r2SCAN+U and HSE06 run on CsTiP2O7 (space group P21/c) finished: total (electronic + ionic) dielectric constant = 7.3